Computed values

Calculations on NaAg15Ga16Se24S8 (space group P1) with HSE06 yield a unit cell volume of 1557 Å³ and a number of atoms in the cell of 64.
Calculations on huntite-type CeFe3(BO3)4 with r2SCAN+U yield a unit cell volume (hexagonal axes) of 615.0 Å³ and a number of formula units Z of 3.